[r2SCAN] AlNbO4 (aluminium niobate) (F-43m): minimum optical phonon frequency ω_min at the Γ point (imaginary modes negative) = 43.21 1/cm, direction-averaged optical dielectric constant = 2.224, long-wavelength index of refraction (isotropic average) = 1.491, signed birefringence (nε − nω) = 0.000